| Compound | Symmetry | Theory | Computed SOC-corrected minimum direct gap [eV] |
|---|---|---|---|
| CsGaSb2 | C2/c | r2SCAN+rVV10 | 0.49 |